Calculated properties

r²SCAN gives YRh3As [I4mm] a volume of the unit cell (10 atoms) of 172.3 Å³.
vdW-DF2 predicts that Sc2ZrInO [P4/mmm] has a volume of the unit cell (5 atoms) of 94.86 Å³ and a volume per atom of 18.97 Å³.
r²SCAN+U predicts that chromium(III) tantalate [Pmc21] has a volume of the unit cell (Z = 2) of 142.9 Å³.
MACE-MPA-0 (machine-learned potential) gives MoTi3N4 [Pmmm] a volume of the unit cell of 77.15 Å³ and a number of formula units Z of 1.